Computed values

Task: estimate the r2SCAN result for a neutral C vacancy in Zr3Al4C6 (space group R-3m) (site 6c at 0 0 0.19, C-rich).
Answer: formation energy before relaxation 0.84 eV and change in net magnetic moment 0.0 μB

Q: What does r²SCAN+D4+SOC give for a free-standing 2D crystal of In$_{3}$GaTe$_{2}$Se$_{2}$ (space group Pm, no. 6) (2 layers thick)?
A: The energy of cleavage is 0.20 J/m^2.

Q: What does r²SCAN+rVV10 give for Fm$\bar{3}$m CdO(100)/Immm Li$_{2}$PdO$_{2}$(001)?
A: The work of separation is 1.04 J/m^2, the shortest distance across the interface is 1.93 Å and the interfacial dipole energy is 0.427 eV.

Q: What does PET-OMAD-S (machine-learned potential) give for Ta$_{3}$Pd$_{2}$ (space group I4/mmm, no. 139) (-3% (100) biaxial strain)?
A: The average volume per atom is 16.2 Å³ per atom.

Q: What does r2SCAN give for CaYZnAl (space group P4mm, no. 99)?
A: The mean atoms-in-molecules (AIM) charge on Ca is 1.28 e, the mean atoms-in-molecules (AIM) charge on Y is 1.42 e, the mean atoms-in-molecules (AIM) charge on Zn is -1.31 e and the mean atoms-in-molecules (AIM) charge on Al is -1.39 e.

Q: What does r²SCAN+rVV10 give for RbNaThBr$_{6}$ (space group P$\bar{3}$1c, no. 163)?
A: The convex hull distance ΔE$_{hull}$ is 39 meV/atom, the cohesive energy (E$_{coh}$) is 3.84 eV per atom, the density ρ is 3.94 g cm⁻³ and the E$_{form}$ (SOC) is -1.928 eV per atom.

Task: estimate the r²SCAN+rVV10 result for AgCuInGaTe$_{4}$ (space group I$\bar{4}$, no. 82).
Answer: average frequency weighted by the Ag partial VDOS 83 cm⁻¹, average frequency weighted by the Cu partial VDOS 123 cm⁻¹, average frequency weighted by the In partial VDOS 115 cm⁻¹, average frequency weighted by the Ga partial VDOS 161 cm⁻¹ and average frequency weighted by the Te partial VDOS 114 cm⁻¹

Task: estimate the r²SCAN + spin-orbit coupling result for electron transport in SrPdP$_{2}$O$_{7}$ (space group Imma, no. 74) (remark: The undoped crystal's own electrons and holes change the coefficient by 10 μV/K or more up to 10¹⁸ per cm³ at 600 K and up to 10²⁰ at 900 K, and the second set's often at heavier doping and lower temperature too. Those values, of which some even have their sign reversed, hang on the gap, and on giving electrons and holes the same relaxation time. r2SCAN usually makes a gap too narrow. HSE06 gives these bands a gap of 2.55 eV; The electrons are so heavy that they may hop rather than move in bands, which the calculation assumes).
Answer: 600 K Seebeck coefficient when doped to 1e+18 carriers per cubic centimeter -575 μV/K, 600 K Seebeck coefficient when doped to 1e+19 carriers per cubic centimeter -542 μV/K, 600 K Seebeck coefficient when doped to 1e+20 carriers per cubic centimeter -345 μV/K and 600 K Seebeck coefficient when doped to 1e+21 carriers per cubic centimeter -145 μV/K